When TiSn$_{3}$Se$_{8}$ (space group R$\bar{3}$m) is calculated with SevenNet-0 (machine-learned potential), the unit-cell volume (hexagonal axes) is 968.2 Å³ and the number of formula units Z is 3. When Rh$_{4}$Ni$_{3}$Ag (space group P$\bar{4}$m2) is calculated with MACE-MPA-0 (machine-learned potential), the cell volume V is 107.9 Å³, the number of atoms in the cell is 8 and the volume per atom is 13.49 Å³. We ran MACE-MPA-0 (machine-learned potential) on indium(III) oxide (space group C2/m) and found that its conventional cell volume (20 atoms) is 274.6 Å³. We ran r2SCAN+rVV10 on La$_{5}$In$_{3}$ (space group I4/mcm) and found that its volume of the unit cell (Z = 4) is 1038 Å³.